InFe4Hf5 (space group P4/mmm) by r2SCAN meta-GGA => computed E_g^SOC 0.00 eV
W3HfN4 (space group C2/m) by vdW-DF-cx => density of states N(E) averaged over approximately E_F ± 0.2 eV 0.384 states/eV per atom
RbSn (space group I41/acd) by r²SCAN + SOC => valence-band spin splitting Δ_v 0.00 meV, valence-band linear Rashba/Dresselhaus spin-splitting coefficient 0.00 eV Å, SOC-induced conduction-band spin splitting 0.00 meV, conduction-band spin-splitting constant α 0.00 eV Å
face-centered cubic Au, face: (1 0 0) by RPBE (remark: on (100)) => DFT-RPBE potential of zero charge (pzc) 0.28 V, EDL capacitance calculated with the RPBE functional 13.8 μF/cm²
Y2Ir2Ge (space group C2/c) by r2SCAN meta-GGA => bare plasma frequency ω_pl 2.74 eV, RMS Fermi velocity 2.91 ×10⁵ m/s, electrical resistivity times electron MFP 21.1 ×10⁻¹⁶ Ω m², lowest Drude plasma frequency 2.30 eV, maximum Drude plasma frequency 3.29 eV, electrical resistivity times electron mean free path (ρ·λ) for transport along the best axis 15.9 ×10⁻¹⁶ Ω m²
RhCr3(100) surface (space group Pm-3n), Cr2Rh-terminated, with Cr beneath by r2SCAN meta-GGA => electron work function 4.40 eV
Ga2Cu15Sr2 (space group R-3m) by r2SCAN meta-GGA => DOS at E_F 0.40 per eV per atom
CaCuAs (space group P63/mmc), electrons by r²SCAN + SOC (remark: The undoped crystal's own electrons and holes change the coefficient by 10 μV/K or more up to 10¹⁹ per cm³ at 300 K, up to 10²⁰ at 600 K and up to 10²⁰ at 900 K, and the second set's often at heavier doping and lower temperature too. Those values, of which some even have their sign reversed, hang on the gap, and on giving electrons and holes the same relaxation time. r2SCAN usually makes a gap too narrow. HSE06 gives these bands a gap of 0.48 eV) => Seebeck coefficient α for a doping density of 1e+18/cm³ at 900 K 46 μV K⁻¹, Seebeck coefficient α for a doping density of 1e+19/cm³ at 900 K 35 μV K⁻¹, Seebeck coefficient α for a doping density of 1e+20/cm³ at 900 K -90 μV K⁻¹, Seebeck coefficient α for a doping density of 1e+21/cm³ at 900 K -197 μV K⁻¹
Sn3Ti3CoSeS (space group P-6) by r2SCAN meta-GGA => heat of formation -0.24 eV per atom
LuTlS2 (space group P63/mmc) by r²SCAN+rVV10 shifted to the HSE06 gap => computed blueshift of the absorption onset from the bandgap 1.47 eV, photon energy at which the direct absorption coefficient reaches 10 μm⁻¹ 3.66 eV, absorption coefficient at 589 nm from direct transitions 0.00 per μm, ideal solar conversion efficiency of a 0.5 micron thick PV cell without phonon-assisted absorption 1.4 %
Bi3Sn3Sr2 (space group P-62m) by r²SCAN+rVV10 => imaginary part of the dielectric constant due to interband transitions at 3 eV 22, imaginary part of the dielectric constant due to interband transitions at 5 eV 4.5
Cu3ZnW4O16 (space group P1) by r2SCAN meta-GGA => atomic volume 11.1 Å³/atom